Simulation summary

With r2SCAN meta-GGA, we obtain for TmPt2Sn (space group P63/mmc) a K_0 of 149 GPa.
Calculations on Cs3AlAs2 (space group P21/c) with r2SCAN+rVV10 shifted to the HSE06 gap yield a static refractive index n(0) of 2.39, an electronic dielectric constant of 5.73, a refractive index at 589 nm of 2.84, an optical birefringence (λ → ∞) of 0.308, a refractive-index anisotropy at 589 nm of 0.575 and a photon energy at which the direct absorption coefficient reaches 1 μm⁻¹ of 1.89 eV.
With r2SCAN+rVV10, we obtain for BiRh2Te2 (space group P63/mmc) a total DOS at the Fermi energy calculated with SOC of 0.41 per eV per atom.
Calculations on Zn4Ta2O9 (space group P-3c1) (start: r²SCAN) with G0W0@r2SCAN yield a smallest direct quasiparticle gap from G0W0 on top of r2SCAN of 5.34 eV and a lowest direct bandgap relative to the fundamental bandgap (one-shot GW from r2SCAN) of 0.11 eV.